Calculated properties

trigonal NbVTiN3 in P3m1 by PBE -> unit-cell volume (6 atoms) 58.17 Å³
rhombohedral GaInNSb in R3m by PBEsol -> unit-cell volume (hexagonal axes) 257.3 Å³, number of formula units Z 3, volume per atom 21.44 Å³
orthorhombic FeSbP in Pmn2_1 by SevenNet-l3i5 (machine-learned potential) -> unit-cell volume (6 atoms) 95.62 Å³
trigonal Eu2CaI6 in P-31m by r²SCAN+rVV10 -> unit-cell volume (Z = 1) 384.8 Å³
rhombohedral Zn2IrSr in R-3m by PET-OMAD-S (machine-learned potential) -> unit-cell volume (hexagonal axes) 250.6 Å³, number of atoms in the cell 12
hexagonal LiCl (lithium chloride) in P6_3mc by WC -> unit-cell volume 82.26 Å³, number of atoms in the cell 4, volume per atom 20.56 Å³
fcc Ir in Fm-3m by AM05 -> unit-cell volume 55.78 Å³, number of atoms in the cell 4
trigonal InGa2N2As in P3m1 by PBEsol -> unit-cell volume (Z = 1) 97.29 Å³, volume per atom 16.21 Å³
trigonal TaGaCoS5 in P3m1 by HSE06+D3 -> unit-cell volume 139.3 Å³, number of atoms in the cell 8
KBaSeF in P4/nmm by HSE06 -> unit-cell volume 221.0 Å³, number of atoms in the cell 8
rhombohedral SnAs2Te4 in R-3m by r²SCAN+rVV10 -> unit-cell volume (hexagonal axes, Z = 3) 610.9 Å³, volume per atom 29.09 Å³
hexagonal GaCr2B in P6_3/mmc by PBEsol -> unit-cell volume (8 atoms) 88.83 Å³
tetragonal K2Mg2AsBi in P4mm by PBEsol -> unit-cell volume (Z = 1) 177.8 Å³
TaAl5 in R32 by PBEsol -> unit-cell volume (hexagonal axes, 18 atoms) 287.7 Å³, volume per atom 15.98 Å³
tetragonal ordered Hf0.5Ti1.5P in I4mm by PET-OMat-S (machine-learned potential) -> unit-cell volume (12 atoms) 185.8 Å³
monoclinic InAgCl4 in C2/m by PBE+D3(BJ) -> unit-cell volume (12 atoms) 301.1 Å³
monoclinic SnCa4Te5 in C2/m by r²SCAN+rVV10 -> unit-cell volume (20 atoms) 643.0 Å³
AlB2-type HfB2 in P6/mmm by r²SCAN-L -> unit-cell volume (Z = 1) 29.65 Å³, volume per atom 9.883 Å³
rutile-type zirconium dioxide in P4_2/mnm by rigid-ion Morse (force field) -> unit-cell volume 76.77 Å³, number of atoms in the cell 6
orthorhombic CdCl2 (cadmium(II) chloride) in Fdd2 by PBEsol -> unit-cell volume (24 atoms) 733.2 Å³
rhombohedral CuNi2Co in R-3m by r2SCAN -> unit-cell volume (hexagonal axes, 12 atoms) 129.4 Å³
tetragonal Ni2B (dinickel boride) in I4/mcm by PBE -> unit-cell volume (Z = 4) 105.6 Å³
GeSe in Pmma by r²SCAN+rVV10 -> unit-cell volume (Z = 2) 115.6 Å³, volume per atom 28.90 Å³
Al7Se10 in R32 by r²SCAN+rVV10 -> unit-cell volume (hexagonal axes) 2581 Å³, number of atoms in the cell 102
Ba2Fe2OSe2H2 in I4/mmm by HSE06 -> unit-cell volume 344.5 Å³, number of atoms in the cell 18
tetragonal ordered Hf0.25Zr0.25Ti0.5PdCuAl in I-42m by SCAN+rVV10 -> unit-cell volume (32 atoms) 468.2 Å³
ScInSe2 in P63/mmc by B1WC -> unit-cell volume (8 atoms) 194.2 Å³
MgLa2Zn in Fm-3m by MACE-MPA-0 (machine-learned potential) -> unit-cell volume (16 atoms) 461.7 Å³
K4La3UTe8 in R-3m by r²SCAN+rVV10 -> unit-cell volume (hexagonal axes, 48 atoms) 1827 Å³
orthorhombic Al3W3NbTa2Ti3 in Cmm2 by HSE06 -> unit-cell volume (24 atoms) 392.8 Å³
tetragonal VYb3O5 in P4/ncc by r²SCAN+U -> unit-cell volume (36 atoms) 496.4 Å³
K3Sn3Sb2As in Cmc21 by r²SCAN+rVV10 -> unit-cell volume (36 atoms) 1233 Å³, volume per atom 34.24 Å³